Simulation summary

Within r²SCAN+rVV10, triclinic SrH4P2O8 (P1, no. 1) is found to have a conventional cell volume of 315.0 Å³ and a number of formula units Z of 2. Within r²SCAN, orthorhombic Ni6Pt2Co3Fe (Immm, no. 71) is found to have a conventional cell volume (Z = 2) of 278.9 Å³ and a volume per atom of 11.62 Å³. trigonal ZrSrP2O8 (P-3m1, no. 164) was studied in LAK, where its conventional cell volume equals 170.2 Å³ and its number of formula units Z equals 1. orthorhombic AgBaNa (Cmcm, no. 63) was studied in r²SCAN, where its conventional cell volume (Z = 4) equals 452.9 Å³ and its volume per atom equals 37.74 Å³.